| Compound | Space group | Case | Functional | Remark | Result |
|---|---|---|---|---|---|
| S2I2O11 | P21/c, no. 14 | N_O, 4e (0.25, 0.22, 0.81) | r2SCAN+rVV10 with HSE06 band edges | - | charge-state transition level (0/+) referenced to the VBM 0.75 eV; charge-state transition level (0/+) under the CBM 3.58 eV; charge-state transition level (-/0) referenced to the VBM 2.03 eV; charge-state transition level (-/0) under the CBM 2.30 eV |
| ordered Hf0.75Zr0.25O2 | P-1, no. 2 | Va_Hf, site multiplicity 2, Wyckoff letter i, coordinates 0.22, 0.21, 0.48 | HSE | further charges may be stable | charge-state transition level (+/2+) referenced to the VBM 0.19 eV; charge-state transition level (+/2+) under the CBM 5.32 eV; charge-state transition level (0/+) referenced to the VBM 0.65 eV; charge-state transition level (0/+) under the CBM 4.86 eV; charge-state transition level (4-/0) referenced to the VBM 1.99 eV; charge-state transition level (4-/0) under the CBM 3.52 eV |